{"formula": "Zr3Au2Zn4", "sg": "C2/m", "xc": "r2SCAN meta-GGA", "shortest interatomic distance d_min [Å]": 2.538}